DFT results

Formula & Symmetry & Method & Result \\
\hline
CaAsO$_3$ & P1, #1 & r2SCAN shifted to the HSE06 gap & refractive index extrapolated to infinite wavelength 1.84; ε$_∞$ 3.38; 589 nm refractive index 1.88; birefringence Δn at long wavelengths 0.131; optical birefringence at 589 nm 0.153; Abbe coefficient 28 \\
aluminium tantalate & I4$_1$/a, #88 & r2SCAN shifted to the HSE06 gap & refractive index extrapolated to infinite wavelength 2.09; ε$_∞$ 4.36; 589 nm refractive index 2.13; birefringence Δn at long wavelengths 0.038; optical birefringence at 589 nm 0.043; Abbe coefficient 39 \\
CuInHfS$_3$ & P2$_1$/m, #11 & r2SCAN shifted to the HSE06 gap & refractive index extrapolated to infinite wavelength 2.88; ε$_∞$ 8.28; 589 nm refractive index 3.22; birefringence Δn at long wavelengths 0.123; optical birefringence at 589 nm 0.202; optical absorption edge at 1 μm⁻¹ (direct transitions only) 1.86 eV \\
KCaPO$_4$ & Pnma, #62 & r2SCAN shifted to the HSE06 gap & refractive index extrapolated to infinite wavelength 1.65; ε$_∞$ 2.72; 589 nm refractive index 1.66; birefringence Δn at long wavelengths 0.016; optical birefringence at 589 nm 0.016; Abbe coefficient 74 \\